Computed values

Formula  Space group  Method  Result
AlLaSSe  Pm, monoclinic  r2SCAN meta-GGA  unit cell volume (8 atoms) 187.8 Å³
AgRbSe4Y2  Cmcm, orthorhombic  r²SCAN+rVV10  unit-cell volume (Z = 4) 867.8 Å³
HfPt8  I4/mmm, tetragonal  BEEF-vdW  conventional cell volume 292.2 Å³; number of atoms in the cell 18
AuNbSbTe4  Cmcm  r²SCAN+rVV10  volume of the conventional unit cell (Z = 4) 824.9 Å³